First-principles data

compound & symmetry & method & result \\
\hline
MgNiSe$_2$ (magnesium nickel selenide) & Cm & PET-OMat-S (machine-learned potential) & unit cell volume 537.3 Å³; number of formula units Z 6; volume per atom 22.39 Å³ \\
MgCd3Ir4Rh4Al4 & P-43m & PBEsol & cell volume V 232.6 Å³; number of formula units Z 1 \\
lead zirconate titanate 50/50 & Cm & PBEsol & cell volume 271.8 Å³; number of atoms in the cell 20 \\
Sr2FeO3Br & P4/nmm & r2SCAN+rVV10 & volume of the conventional unit cell 233.1 Å³; number of formula units Z 2 \\
Co$_8$Ni$_{23}$Ag intermetallic & P4/mmm & r2SCAN & volume of the conventional unit cell 347.8 Å³; number of formula units Z 1 \\
Sc$_6$WO$_{12}$ (scandium tungsten oxide) & R-3 & r2SCAN & cell volume V (hexagonal axes) 650.4 Å³; number of atoms in the cell 57 \\
C$_3$Si & Pmma & r2SCAN+SOC & volume of the unit cell (8 atoms) 64.17 Å³ \\
Cu$_4$ZrS$_4$ (copper zirconium sulfide) & I-42m & WC & unit cell volume (18 atoms) 320.2 Å³ \\
VRh & P4/mmm & LDA & unit cell volume 25.84 Å³; number of formula units Z 1; volume per atom 12.92 Å³ \\
Ni$_2$Pt$_2$Al$_5$Si$_3$ (nickel platinum aluminum silicide) & Fmm2 & PBEsol & cell volume V (Z = 4) 728.1 Å³ \\
Ge2STe & P21/m & HSE06 & volume of the unit cell 198.5 Å³; number of formula units Z 2 \\
WMo intermetallic & Cmmm & LDA & cell volume V (4 atoms) 61.07 Å³ \\
Na$_2$CsNbO$_4$ (sodium cesium niobium oxide) & I-42m & HSE06 & unit cell volume 290.6 Å³; number of atoms in the cell 16 \\
Hf2W2CN3 & P-6m2 & PBEsol & volume of the conventional unit cell (8 atoms) 87.04 Å³ \\
CCl$_2$OPt & P4$_2$/m & r2SCAN+rVV10 & conventional cell volume (Z = 4) 416.0 Å³ \\
PtS$_2$Se$_4$Zr$_2$ & P3m1 & r2SCAN+rVV10 & volume of the conventional unit cell (Z = 1) 208.8 Å³ \\